First-principles data

According to r2SCAN, Cu4SnTe4 (#12) has a magnetic moment per formula unit of 0.00 μB.
According to PBEsol, ScNi5 (#191) has a total magnetic moment of 1.57 μB/formula unit.